tetragonal RbAgF3 (space group No. 140) | WC | N(E) within ~0.4 eV of E_F 0.265 states/eV per atom
tetragonal Ti2CuIn (space group No. 123) | r²SCAN | mass density 6.79 g/cm^3 | decomposition energy ΔE_d (compound minus competing phases) 47 meV per atom | atomization energy per atom 4.08 eV atom⁻¹ | DOS at E_F 0.60 per eV per atom